Computed values

barium titanium sulfide (No. 11)
functional: r2SCAN+rVV10
hole effective mass along [010]: 0.41 m0
mh* (8° from a): 0.94 m0
hole mass 8° off the ab-plane normal: 2.8 m0

HgTl2Te (R-3m)
functional: r2SCAN+rVV10
hole effective mass in the ab plane: 0.15 m0
c-axis hole mass mh,c: 0.60 m0

Li4CoHfO6 (C2)
functional: r2SCAN+U
hole effective mass along [010]: 4.6 m0
hole mass 7° off [101]: 4.8 m0
hole mass 7° off [101̄]: 7.6 m0

C₉H₁₆ClCuNO₈ (No. 2)
functional: r2SCAN+rVV10
hole mass 15° off the (010) normal: 16 m0
mh* (13° from a): 29 m0

lithium peroxide (No. 64)
functional: DFT-r2SCAN
hole effective mass along [010]: 1.2 m0
c-axis hole mass mh,c: 2.6 m0
mh* along a: 5.2 m0

C₁₈H₁₄O (No. 2)
functional: r2SCAN+rVV10
hole mass 8° off [101]: 4.5 m0
hole mass 13° off [101̄]: 7.6 m0
hole mass 8° off the (010) normal: 25 m0

La₂MnAlS₆ (No. 14)
functional: DFT-r2SCAN
hole mass 7° off the ab-plane normal: 0.38 m0
mh* (7° from a): 1.3 m0
hole effective mass along [010]: 1.4 m0

Sr2FeGe2O7 (P21212)
functional: r2SCAN+U
mh* along a: 46 m0